First-principles data

Compound & Symmetry & Method & Result \\
\hline
ZrPtP & P$\bar{6}$m2 & r²SCAN & colour CIELAB (L*) 74; colour CIELAB (a*) 1; colour CIELAB (b*) 1; colour CIELAB (C*) 2 \\
Ba$_4$PtCu & P2/m & r2SCAN+rVV10 & density 4.99 g/cm³ \\